1. Ba<sub>3</sub>Au<sub>2</sub>Al<sub>3</sub> in Cmcm: r²SCAN reflectance (450 nm) 48 %, reflectance (550 nm) 43 %, reflectance (633 nm) 44 %, reflectance (650 nm) 45 %
2. La<sub>2</sub>MgNi<sub>3</sub>P<sub>4</sub> in P-4m2: r²SCAN reflectance (450 nm) 45 %, reflectance (550 nm) 42 %, reflectance (633 nm) 44 %, reflectance (650 nm) 45 %
3. Sr<sub>3</sub>Ni<sub>3</sub>Ga<sub>8</sub> in Immm: r²SCAN reflectance (450 nm) 50 %, reflectance (550 nm) 53 %, reflectance (633 nm) 57 %, reflectance (650 nm) 57 %
4. BaY<sub>4</sub>In<sub>5</sub> in P4/mmm: r²SCAN reflectance (450 nm) 59 %, reflectance (550 nm) 59 %, reflectance (633 nm) 60 %, reflectance (650 nm) 60 %
5. Y6PtAg5 in Cmmm: r²SCAN reflectance (450 nm) 33 %, reflectance (550 nm) 40 %, reflectance (633 nm) 52 %, reflectance (650 nm) 55 %
6. LaRhPtAl<sub>5</sub> in Imm2: r²SCAN reflectance (450 nm) 52 %, reflectance (550 nm) 55 %, reflectance (633 nm) 54 %, reflectance (650 nm) 54 %
7. AgAu<sub>2</sub>Zn<sub>2</sub> in P4/mbm: r²SCAN reflectance (450 nm) 71 %, reflectance (550 nm) 72 %, reflectance (633 nm) 73 %, reflectance (650 nm) 73 %
8. W2Co3P in P63/mmc: r²SCAN reflectance (450 nm) 53 %, reflectance (550 nm) 56 %, reflectance (633 nm) 55 %, reflectance (650 nm) 57 %
9. Y<sub>4</sub>Bi<sub>2</sub>AsS in P2/m: r2SCAN+rVV10 reflectance (450 nm) 38 %, reflectance (550 nm) 34 %, reflectance (633 nm) 33 %, reflectance (650 nm) 33 %
10. Y<sub>4</sub>AlTe<sub>3</sub> in Cmmm: r2SCAN+rVV10 reflectance (450 nm) 28 %, reflectance (550 nm) 32 %, reflectance (633 nm) 34 %, reflectance (650 nm) 35 %
11. ScWCr<sub>4</sub> in F-43m: r²SCAN reflectance (450 nm) 64 %, reflectance (550 nm) 66 %, reflectance (633 nm) 68 %, reflectance (650 nm) 68 %
12. NiCu<sub>4</sub>Ga in C2/m: r²SCAN reflectance (450 nm) 59 %, reflectance (550 nm) 65 %, reflectance (633 nm) 67 %, reflectance (650 nm) 68 %
13. Ca2LaAlO in P4/mmm: r²SCAN reflectance (450 nm) 46 %, reflectance (550 nm) 48 %, reflectance (633 nm) 47 %, reflectance (650 nm) 46 %
14. LaPtCuGa<sub>2</sub> in P4/nmm: r²SCAN reflectance (450 nm) 51 %, reflectance (550 nm) 54 %, reflectance (633 nm) 57 %, reflectance (650 nm) 59 %
15. Sr<sub>2</sub>MgGa in P4/mmm: r²SCAN reflectance (450 nm) 60 %, reflectance (550 nm) 63 %, reflectance (633 nm) 62 %, reflectance (650 nm) 63 %
16. Ca<sub>3</sub>AlSi<sub>3</sub> in C2/m: r²SCAN reflectance (450 nm) 47 %, reflectance (550 nm) 45 %, reflectance (633 nm) 42 %, reflectance (650 nm) 42 %
17. La<sub>4</sub>Ni<sub>3</sub>Au in Pmm2: r²SCAN reflectance (450 nm) 53 %, reflectance (550 nm) 54 %, reflectance (633 nm) 56 %, reflectance (650 nm) 57 %
18. Ca<sub>2</sub>Cu<sub>3</sub>Ga<sub>2</sub> in C2/m: r²SCAN reflectance (450 nm) 50 %, reflectance (550 nm) 58 %, reflectance (633 nm) 61 %, reflectance (650 nm) 62 %
19. Ti<sub>2</sub>Pt<sub>2</sub>Cu<sub>2</sub>InAl in P-4m2: r²SCAN reflectance (450 nm) 38 %, reflectance (550 nm) 45 %, reflectance (633 nm) 50 %, reflectance (650 nm) 51 %
20. Gd<sub>2</sub>Co<sub>2</sub>Al in Immm: r²SCAN reflectance (450 nm) 52 %, reflectance (550 nm) 55 %, reflectance (633 nm) 56 %, reflectance (650 nm) 56 %
21. Ca5Ga4Al in P4/mmm: r²SCAN reflectance (450 nm) 56 %, reflectance (550 nm) 63 %, reflectance (633 nm) 67 %, reflectance (650 nm) 67 %
22. HfRh<sub>6</sub>Al<sub>5</sub> in Cmmm: r²SCAN reflectance (450 nm) 42 %, reflectance (550 nm) 44 %, reflectance (633 nm) 47 %, reflectance (650 nm) 48 %
23. CaAu<sub>4</sub>Ga<sub>2</sub> in I4/mmm: r²SCAN reflectance (450 nm) 67 %, reflectance (550 nm) 75 %, reflectance (633 nm) 76 %, reflectance (650 nm) 76 %
24. Hf2TiC3 in Pnma: r²SCAN reflectance (450 nm) 43 %, reflectance (550 nm) 44 %, reflectance (633 nm) 46 %, reflectance (650 nm) 46 %